First-principles data

According to r2SCAN + spin-orbit coupling, CuPt3Ni2 in P4/mmm has a spin magnetisation of 0.42 T.
According to r2SCAN with HSE06 band edges, U vacancy in Li4UO5 in I4/m (in the growth that favours it most) has a formation energy with Fermi level at valence band top (charge +1) of 4.96 eV, a formation energy with Fermi level at valence band top (charge 0) of 6.53 eV, a formation energy with Fermi level at valence band top (charge -1) of 8.42 eV, a formation energy with Fermi level at valence band top (charge -2) of 10.83 eV and a formation energy with Fermi level at valence band top (charge -3) of 13.51 eV.